When MoO3(100) covered by CuTe(001) is calculated with r²SCAN+rVV10, the minimum distance across the interface d_min is 3.04 angstrom and the interface dipole Δ is -2.13 eV.
We ran r2SCAN on Ge5 Ir3 Y2 [No. 36] and found that its Y 4d PDOS at EF (states/eV/Y atom) is 0.36, its Ir 5d PDOS at EF (states/eV/Ir atom) is 0.38, its Ge 4s PDOS at EF (states/eV/Ge atom) is 0.039 and its Ge 4p PDOS at EF (states/eV/Ge atom) is 0.26.
We ran r2SCAN on Pt6 Ti1 V1 [No. 123] and found that its lattice parameter a is 3.912 angstrom and its c is 7.820 angstrom.
We ran r²SCAN+rVV10 on Sn0.8In0.12Si0.08O1.94 glass (remark: a learned potential made the glass) and found that its Cahill-Pohl lower limit to the thermal conductivity at room temperature is 0.95 W m-1 K-1, its glass-limit thermal conductivity from Cahill's formula for T ≫ ΘD is 1.1 W m-1 K-1, its longitudinal wave velocity is 5.21 km s⁻¹ and its shear-wave velocity VS is 2.65 km s⁻¹.